Simulation summary

1. rhombohedral LaPb2BiO6 (space group R-3): DFT-PBEsol unit-cell volume (hexagonal axes) 492.4 Å³, number of atoms in the cell 30
2. trigonal Ba2Mg6In (space group P-3m1): WC cell volume 265.2 Å³, number of atoms in the cell 9
3. monoclinic Na2AuCuSe2 (space group C2/m): DFT-PBEsol volume of the unit cell 299.7 Å³, number of atoms in the cell 12
4. orthorhombic ZrVFe (space group Amm2): DFT-PBE cell volume V 367.4 Å³, number of atoms in the cell 24
5. spinel MgGa2O4 (space group Fd-3m): DFT (r2SCAN) unit cell volume 580.2 Å³, number of formula units Z 8
6. SrPdGe3 (space group I4mm): DFT (r2SCAN) unit cell volume (10 atoms) 206.8 Å³
7. cubic Na4ICl3 (space group Pm-3m): PET-OMAD-S (machine-learned potential) cell volume V 202.3 Å³, number of formula units Z 1
8. rhombohedral RbCd4P2Bi (space group R-3m): mBEEF volume of the conventional unit cell (hexagonal axes, 24 atoms) 683.4 Å³, volume per atom 28.48 Å³
9. V15F32 (space group P-1): DFT (r2SCAN) cell volume V 533.0 Å³, number of atoms in the cell 47
10. Mg5Zn (space group P-6m2): LAK cell volume V 126.0 Å³, number of atoms in the cell 6, volume per atom 21.01 Å³
11. triclinic KSrNbO4 (space group P-1): DFT (r2SCAN) conventional cell volume (Z = 2) 245.4 Å³
12. NaSr2O6I (space group Fm-3m): DFT-PBEsol conventional cell volume (40 atoms) 532.3 Å³